DFT results

lanthanum gold antimonide LaAu4Sb [F-43m] / r2SCAN / E above hull 107 meV/atom / E_coh 3.85 eV/atom / DOS(EF) 0.17 per eV per atom / unenhanced Sommerfeld coefficient γ 2.34 mJ/(mol K²) / ρ 13.34 g/cc / formation energy with SOC -0.494 eV/atom
tin tantalum selenide SnTaSe2 [P63/mmc] / r2SCAN / E above hull 28 meV/atom / E_coh 4.75 eV/atom / DOS(EF) 0.30 per eV per atom / unenhanced Sommerfeld coefficient γ 2.80 mJ/(mol K²) / ρ 8.04 g/cc / formation energy with SOC -0.678 eV/atom
intermetallic Ba2Pt3AuBi4 [P-4m2] / r2SCAN+rVV10 / E above hull 18 meV/atom / E_coh 4.34 eV/atom / DOS(EF) 0.47 per eV per atom / unenhanced Sommerfeld coefficient γ 11.0 mJ/(mol K²) / ρ 11.85 g/cc / formation energy with SOC -0.582 eV/atom
lithium cobalt germanide LiCoGe [P4/nmm] / r2SCAN / E above hull 0.0 meV/atom / E_coh 3.62 eV/atom / DOS(EF) 0.28 per eV per atom / unenhanced Sommerfeld coefficient γ 1.95 mJ/(mol K²) / ρ 5.25 g/cc
intermetallic Nb2MoMn [Fm-3m] / r2SCAN / E above hull 72 meV/atom / E_coh 5.45 eV/atom / DOS(EF) 0.39 per eV per atom / unenhanced Sommerfeld coefficient γ 3.64 mJ/(mol K²) / ρ 8.91 g/cc
intermetallic Ca3Ag2 [P4/mbm] / r2SCAN / E above hull 2 meV/atom / E_coh 2.66 eV/atom / DOS(EF) 0.78 per eV per atom / unenhanced Sommerfeld coefficient γ 9.15 mJ/(mol K²) / ρ 3.87 g/cc
Ni7GeAs2 [I4/mmm] / r2SCAN / E above hull 22 meV/atom / E_coh 4.44 eV/atom / DOS(EF) 0.39 per eV per atom / unenhanced Sommerfeld coefficient γ 9.2 mJ/(mol K²) / ρ 8.54 g/cc
RhAu2Zn3 [P4/mmm] / r2SCAN / E above hull 27 meV/atom / E_coh 3.10 eV/atom / DOS(EF) 0.24 per eV per atom / unenhanced Sommerfeld coefficient γ 3.42 mJ/(mol K²) / ρ 12.93 g/cc / formation energy with SOC -0.325 eV/atom